DFT results

r2SCAN run on SrNi4Sn2 (I4/mcm, No. 140) finished: resistivity times mean free path along worst axis = 19.2 ×10⁻¹⁶ Ω m²
r2SCAN run on Sc3Mg3Pt2 (P-62m, No. 189) finished: resistivity times mean free path along worst axis = 18.8 ×10⁻¹⁶ Ω m²
r2SCAN run on Zr2TiCo3 (Imma, No. 74) finished: resistivity times mean free path along worst axis = 15.1 ×10⁻¹⁶ Ω m², spin polarisation of current = 24 %
r2SCAN run on Mg2AgSn (P4/mmm, No. 123) finished: resistivity times mean free path along worst axis = 11.7 ×10⁻¹⁶ Ω m²
r2SCAN run on Ni4Ga3Si (R3) finished: resistivity times mean free path along worst axis = 17.2 ×10⁻¹⁶ Ω m²
r2SCAN+rVV10 run on AuSn4Sb2 (C2/m) finished: resistivity times mean free path along worst axis = 34.8 ×10⁻¹⁶ Ω m²
r2SCAN run on ScAu4 (I4/m, No. 87) finished: resistivity times mean free path along worst axis = 16.9 ×10⁻¹⁶ Ω m²
r2SCAN+rVV10 run on Pa6P2Te3S (C2/m, No. 12) finished: resistivity times mean free path along worst axis = 25.3 ×10⁻¹⁶ Ω m²
r2SCAN run on YAgGa2Al2 (P-3m1, No. 164) finished: resistivity times mean free path along worst axis = 29.4 ×10⁻¹⁶ Ω m²
r2SCAN run on LaPt2Ga2 (I4/mmm, No. 139) finished: resistivity times mean free path along worst axis = 23.4 ×10⁻¹⁶ Ω m²
r2SCAN run on CaPd12Sn3 (P4/mmm, No. 123) finished: resistivity times mean free path along worst axis = 33.6 ×10⁻¹⁶ Ω m²
r2SCAN run on Er2Ni3Si5 (Ibam, No. 72) finished: resistivity times mean free path along worst axis = 35.7 ×10⁻¹⁶ Ω m²
r2SCAN run on CeCoAl (C2/m, No. 12) finished: resistivity times mean free path along worst axis = 36.4 ×10⁻¹⁶ Ω m²
r2SCAN run on Ca3Pd7B2 (R-3m, No. 166) finished: resistivity times mean free path along worst axis = 43.5 ×10⁻¹⁶ Ω m²
r2SCAN run on Ti4MoMn5 (P4/mmm, No. 123) finished: resistivity times mean free path along worst axis = 50.0 ×10⁻¹⁶ Ω m²
r2SCAN run on Ca4ZnTa3N8 (R-3m, No. 166) finished: resistivity times mean free path along worst axis = 30.8 ×10⁻¹⁶ Ω m²